Simulation summary

When Ti5Ni3 (Im-3m) is calculated with r2SCAN+rVV10, the conventional cell volume is 222.0 Å³, the number of atoms in the cell is 16 and the volume per atom is 13.87 Å³.